fergusonite lutetium niobate [C2/c], Na_Nb, 1 out of 4; r2SCAN meta-GGA (remark: doubtful); calculated widest band gap in the vicinity of the Fermi level 2.276 eV
YInSn2Cl8 [P-1]; r²SCAN+rVV10; number of electrons in occupied 5p states per Sn atom 1.4; number of electrons in occupied 3p states per Cl atom 5.4; chlorine 3p band centre (filled states only, valence band top at zero) -2.73 eV